1. tetragonal SrPuGe (#129): r2SCAN meta-GGA colour parameter L* 70, a* (CIELAB colour) -3, CIE b* -4, CIELAB chroma C* 5
2. triclinic Rb2FeBr4 (#2): r2SCAN+U+rVV10 d_NN(Fe–Br) 2.43 Å, d_NN(Rb–Br) 3.38 Å
3. C7H4IN (P21/c): r2SCAN+rVV10 unsigned quadrupole coupling constant (QCC) of I 1814 MHz, highest NQR transition frequency for I 543 MHz
4. tetragonal CeIrSi3 (#107): r2SCAN meta-GGA d_NN(Ir–Si) 2.36 Å, d_NN(Ce–Si) 3.11 Å
5. orthorhombic Ba5Ir2O10 (#20): r2SCAN meta-GGA magnitude of the Ir spin magnetic moment with spin-orbit coupling 0.49 Bohr magnetons
6. monoclinic Cr2PdAu6 (#12): r2SCAN meta-GGA density of states at the Fermi level 0.31 per eV per atom
7. Fm-3m CoSi2(110) on Pm-3m Cu3Au(110): r2SCAN+rVV10 work of interfacial separation 3.09 J m-2, d_min (film–substrate) 2.32 Å, contact potential difference V_CPD 0.544 eV
8. BaMgBiH (P3m1): r2SCAN+rVV10 conduction-band density-of-states effective mass 0.34 m0, N_C (300 K) 5e+18 cm⁻³, ΔE to next CB 1.45 eV, hole effective mass m_p* 0.71 m0, effective hole mass for density of states calculations 0.81 m0, hole effective density of states (Nv) at room temperature 1.8e+19 cm⁻³
9. orthorhombic Sr7Ge3N2 (#65): r2SCAN meta-GGA average QTAIM atomic volume of Sr 20.9 Å3, average QTAIM atomic volume of Ge 46.4 Å3, average QTAIM atomic volume of N 20.2 Å3
10. monoclinic BeMg3S4 (#8): GGA-PBEsol calculated band gap E_g 3.35 eV
11. wadsleyite (Mg2SiO4) (Imma): r2SCAN meta-GGA electron polaron coupling constant α 1.72, polaron binding energy for electrons 161 meV, polaronic electron mass 0.57 m0, averaged LO-phonon energy E_LO 91 meV
12. orthorhombic NpH2Br6 (#58): r2SCAN+rVV10 net spin moment 0.00 Bohr magnetons per atom
13. orthorhombic Cu2MgO4 (#57): r2SCAN meta-GGA hull distance 12 meV per atom, cohesive energy (E_coh) 4.26 eV atom⁻¹, D_calc 5.25 g/cm3
14. hexagonal Y3CoGa5 (#189): r2SCAN meta-GGA per-atom electron population of the occupied Y(4d) states 2.1, yttrium 4d band centre (filled states only, Fermi level at zero) -2.09 eV, per-atom electron population of the occupied Co(3d) states 8.0, cobalt 3d band centre (filled states only, Fermi level at zero) -1.14 eV, per-atom electron population of the occupied Ga(4s) states 1.0, gallium 4s band centre (filled states only, Fermi level at zero) -6.48 eV
15. monoclinic Na5TeO6 (#12): r2SCAN meta-GGA density of states at the Fermi energy including spin-orbit interaction 0.55 per eV per atom
16. orthorhombic TmCuS2 (#62): r2SCAN meta-GGA constant-volume specific heat (Cv, 298 K) 0.312 J/g·K
17. rhombohedral Zn2SbNi3O8 (#166), gold incorporated on the zinc sublattice, site fraction 1/4: PBEsol+DMFT (remark: not the ground state) long-time d-shell moment in the paramagnet (maximum over sites) 1.770 Bohr magnetons, maximum equal-time d-shell moment 1.848 Bohr magnetons
18. monoclinic LaAu2Sn2 (#11): r2SCAN meta-GGA electric field gradient (EFG) V_zz at lanthanum nuclei 2.92 ×10²¹ V/m², quadrupole asymmetry parameter for lanthanum 0.23, unsigned quadrupole coupling constant (QCC) of La 14.5 MHz, highest NQR transition frequency for La 3.10 MHz
19. Ta2RuB2 (P4/mnc): r2SCAN meta-GGA imaginary part of the interband dielectric function at 3 eV 19, imaginary part of the interband dielectric function at 5 eV 14
20. V9O22 (P1): r2SCAN+U hull distance 87 meV per atom, D_calc 3.69 g/cm3
21. BaZrO3(100) with a PbS(100) overlayer, lattice match 3: r2SCAN+rVV10 work of interfacial separation 0.654 J m-2, d_min (film–substrate) 2.63 Å, interface dipole potential step ΔV 0.459 eV
22. tetragonal Ba2SrMg (#123): r2SCAN+SOC calculated band gap E_g 0.00 eV
23. Ca2AuSn (P4/mmm): r2SCAN meta-GGA electric field gradient (EFG) V_zz at calcium nuclei -1.02 ×10²¹ V/m², quadrupole asymmetry parameter for calcium 0.62, unsigned quadrupole coupling constant (QCC) of Ca 1.00 MHz, highest NQR transition frequency for Ca 0.206 MHz, electric field gradient (EFG) V_zz at tin nuclei 17.6 ×10²¹ V/m², quadrupole asymmetry parameter for tin 0.00
24. amorphous Sn71Mg22Ga7 oxide: r2SCAN+rVV10 (remark: a learned potential made the glass) Born effective charge averaged over Ga atoms 2.97 e, Born effective charge averaged over Mg atoms 2.17 e, Born effective charge averaged over O atoms -2.04 e, Born effective charge averaged over Sn atoms 4.05 e
25. orthorhombic Mg2Ni4AsP3 (#38): r2SCAN meta-GGA N(E) within ~0.4 eV of E_F 0.421 states/eV per atom, VRH shear modulus G 29.20 GPa, polycrystalline Young's modulus (Hill) 81.62 GPa, highest zone-center phonon frequency of the computed cell 481.5 cm⁻¹, ν (Hill average) 0.398, polycrystalline longitudinal elastic wave velocity v_l 5.601 km/s
26. CsCl-type NdTl: r2SCAN meta-GGA (remark: metallic, and in good metals electrons carry most of the heat) electronic thermal conductivity κ_e at room temperature estimated using the Wiedemann-Franz law 20 W/(m·K), B/G ratio 3.09, speed of sound (longitudinal) 2.90 km/s, shear sound velocity 1.38 km/s, Debye sound velocity v_D 1.55 km/s, T_Debye 150 K, lower limit of lattice thermal conductivity 0.33 W/(m·K)
27. orthorhombic Cs2Te3 (#36): r2SCAN+rVV10 conduction-band effective mass 0.44 m0
28. trigonal Hg2Ta2O7 (#152): r2SCAN meta-GGA volume 13.1 Å³/atom
29. (001)-oriented monoclinic FePSe surface (#14), top layer P, then Se: r2SCAN meta-GGA surface formation energy 0.83 J m-2
30. tetragonal Rh8Al (#139): r2SCAN meta-GGA electric field gradient (EFG) V_zz at aluminum nuclei 0.21 ×10²¹ V/m², quadrupole asymmetry parameter for aluminum 0.00, unsigned quadrupole coupling constant (QCC) of Al 0.729 MHz, highest NQR transition frequency for Al 0.219 MHz
31. BaAu2O4(100) with a Cu2HgSiS4(110) overlayer: r2SCAN+rVV10 work of interfacial separation 1.55 J m-2, d_min (film–substrate) 1.63 Å, interface dipole potential step ΔV -0.75 eV
32. (10-10)-oriented hexagonal Mg3Y3RhPd2 surface (#189), thickness t = 19.0 Å: GGA-PBEsol surface formation energy 1.21 J m-2